Calculated properties

[r2SCAN+rVV10] NaGeP in #160: nearest neighbours (Ge–P) = 2.40 Å, nearest neighbours (Na–P) = 2.99 Å
[r2SCAN] HfRh3B in #221: nearest neighbours (Rh–B) = 2.05 Å, nearest neighbours (Hf–Rh) = 2.90 Å
[r2SCAN] Co6NiPt12 in #148: nearest neighbours (Co–Pt) = 2.62 Å, nearest neighbours (Ni–Pt) = 2.72 Å
[r2SCAN] Ca13Pd2 in #2: nearest neighbours (Ca–Pd) = 2.82 Å, nearest neighbours (Ca–Ca) = 3.96 Å
[r2SCAN+rVV10] C30H48O in P1: nearest neighbours (C–H) = 1.08 Å, nearest neighbours (C–O) = 1.22 Å, nearest neighbours (C–C) = 1.34 Å
[r2SCAN+U] Na3Li3Mn2(CO3)2(PO4)2 in #1: nearest neighbours (C–O) = 1.28 Å, nearest neighbours (P–O) = 1.53 Å, nearest neighbours (Li–O) = 1.91 Å, nearest neighbours (Mn–O) = 2.08 Å, nearest neighbours (Na–O) = 2.28 Å
[r2SCAN] La2MnRh3Sn4 in P-4m2: nearest neighbours (Rh–Sn) = 2.61 Å, nearest neighbours (Mn–Sn) = 2.71 Å, nearest neighbours (La–Sn) = 3.43 Å
[r2SCAN] YBi2O4Te in #123: nearest neighbours (Bi–O) = 2.22 Å, nearest neighbours (Y–O) = 2.37 Å, nearest neighbours (Bi–Te) = 3.76 Å
[r2SCAN] Ca2Pd3Au3 in #47: nearest neighbours (Ca–Pd) = 2.87 Å, nearest neighbours (Pd–Au) = 2.87 Å, nearest neighbours (Au–Au) = 2.94 Å
[r2SCAN] Ca6Mg5Ag in #65: nearest neighbours (Ca–Ag) = 3.27 Å, nearest neighbours (Ca–Mg) = 3.33 Å
[r2SCAN] SrLa2Ru in #160: nearest neighbours (La–Ru) = 2.83 Å, nearest neighbours (Sr–Sr) = 4.21 Å
[r2SCAN] Pd2PtCu3 in #65: nearest neighbours (Pd–Cu) = 2.61 Å, nearest neighbours (Pt–Cu) = 2.61 Å
[r2SCAN] Ti2Ir2BiAs in Pm: nearest neighbours (Ti–Ir) = 2.48 Å, nearest neighbours (Ir–As) = 2.52 Å, nearest neighbours (Ir–Bi) = 2.66 Å
[r2SCAN] TaMn2Pt8 in #12: nearest neighbours (Mn–Pt) = 2.70 Å, nearest neighbours (Pt–Pt) = 2.75 Å, nearest neighbours (Ta–Pt) = 2.75 Å
[r2SCAN+rVV10] RbAgNpBr6 in P-31c: nearest neighbours (Np–Br) = 2.77 Å, nearest neighbours (Ag–Br) = 2.86 Å, nearest neighbours (Rb–Br) = 3.36 Å
[r2SCAN+rVV10] Na2In2As3 in #12: nearest neighbours (As–As) = 2.48 Å, nearest neighbours (In–As) = 2.63 Å, nearest neighbours (Na–As) = 2.94 Å